A Zn antisite on the Sr site (Zn_Sr) in monoclinic strontium zinc tungstate was studied in hybrid DFT (HSE06) (remark: The perfect crystal gains by a distortion that a defect or a carrier set off in another calculation, so it is probably unstable at 0 K, and these numbers are for the undistorted form), where its (0/+2) thermodynamic transition level above the valence band edge equals 0.68 eV and its (0/+2) thermodynamic transition level below the conduction band edge equals 3.90 eV.
Li at the Sr position (Li_Sr) in orthorhombic Sr2ZnP2 (Cmc2_1, orthorhombic) (site 4a at 0 0.03 0) was studied in hybrid DFT (HSE06), where its (-1/0) thermodynamic transition level above the valence band edge equals 0.02 eV and its (-1/0) thermodynamic transition level below the conduction band edge equals 1.52 eV.
Within hybrid DFT (HSE06), Ti on Ta's site in KNaSmTaO5 (P4/nmm) (remark: further charges may be stable; 4f levels left out) is found to have a (-1/+1) thermodynamic transition level above the valence band edge of 1.16 eV and a (-1/+1) thermodynamic transition level below the conduction band edge of 3.92 eV.
Si on Sc's site next to Si on Sc's site in cubic Sc2O3 (Ia-3) was studied in hybrid DFT (HSE06) (remark: some electrons of Si_Sc–Si_Sc(-4) may be the host's own), where its (-4/-2) thermodynamic transition level above the valence band edge equals 5.37 eV and its (-4/-2) thermodynamic transition level below the conduction band edge equals 0.32 eV.
Within DD-RSH-CAM, C on As's site in BeSnAsP (I212121) is found to have a (-1/0) thermodynamic transition level above the valence band edge of 0.03 eV and a (-1/0) thermodynamic transition level below the conduction band edge of 1.38 eV.
Within hybrid DFT (HSE06), Zr at the Y position (Zr_Y) in orthorhombic Y3AlO6 (Cmc2_1, orthorhombic) (site 4a at 0 0.1 0) (remark: further charges may be stable) is found to have a (0/+1) thermodynamic transition level above the valence band edge of 5.32 eV, a (0/+1) thermodynamic transition level below the conduction band edge of 0.75 eV, a (-2/0) thermodynamic transition level above the valence band edge of 5.76 eV, a (-2/0) thermodynamic transition level below the conduction band edge of 0.32 eV, a (-3/-2) thermodynamic transition level above the valence band edge of 5.97 eV and a (-3/-2) thermodynamic transition level below the conduction band edge of 0.10 eV.
Within r2SCAN+rVV10 with HSE06 band edges, interstitial H in 3R-WSe2 (R3m) is found to have a (0/+1) thermodynamic transition level above the valence band edge of 1.12 eV and a (0/+1) thermodynamic transition level below the conduction band edge of 0.43 eV.
The H interstitial (H_i) in tetragonal SrAu2O4 (I4_1/a, tetragonal) was studied in DD-RSH-CAM, where its (-1/+1) thermodynamic transition level above the valence band edge equals 3.09 eV and its (-1/+1) thermodynamic transition level below the conduction band edge equals 1.13 eV.
Within r2SCAN+rVV10 with HSE06 band edges, Nb at the Mo position (Nb_Mo) in orthorhombic WMoS4 (Cmm2, orthorhombic) is found to have a (-1/0) thermodynamic transition level above the valence band edge of 0.10 eV and a (-1/0) thermodynamic transition level below the conduction band edge of 1.43 eV.
B at the Be position (B_Be) in wurtzite beryllium oxide (P6_3mc, hexagonal) was studied in DFT (r2SCAN), where its (-1/+1) thermodynamic transition level above the valence band edge equals 6.63 eV and its (-3/-1) thermodynamic transition level above the valence band edge equals 7.63 eV.
Within PBE0, the B–Mg complex (B_N–Mg_B) in h-boron nitride (P6_3/mmc, hexagonal) (remark: B_N–Mg_B(+3) may not be converged) is found to have a (+2/+3) thermodynamic transition level above the valence band edge of 1.75 eV.
Cl on O's site in GaNbO4 (C2/m) (site 4i at 0.14 0 0.02) was studied in r2SCAN with HSE06 band edges (remark: further charges may be stable), where its (0/+1) thermodynamic transition level above the valence band edge equals 4.01 eV and its (0/+1) thermodynamic transition level below the conduction band edge equals 1.11 eV.
Within r2SCAN+rVV10 with HSE06 band edges, a missing Mg atom (V_Mg) in rhombohedral MgCdTeSe (R3m, rhombohedral) (remark: further charges may be stable) is found to have a (-2/-1) thermodynamic transition level above the valence band edge of 0.58 eV and a (-2/-1) thermodynamic transition level below the conduction band edge of 1.25 eV.
Within r2SCAN with HSE06 band edges, a missing Y atom (V_Y) in monoclinic YTa3N6 (P2_1/m, monoclinic) (remark: further charges may be stable) is found to have a (-3/+3) thermodynamic transition level above the valence band edge of 0.71 eV and a (-3/+3) thermodynamic transition level below the conduction band edge of 0.59 eV.
Al on Si's site next to F on O's site in HfSiO4 (I41/amd) was studied in PBE0, where its (0/+1) thermodynamic transition level above the valence band edge equals 0.58 eV.
Within DD-RSH-CAM, Cu vacancy in CuHg2GaS4 (I-4) is found to have a (-1/0) thermodynamic transition level above the valence band edge of 0.77 eV and a (-1/0) thermodynamic transition level below the conduction band edge of 0.50 eV.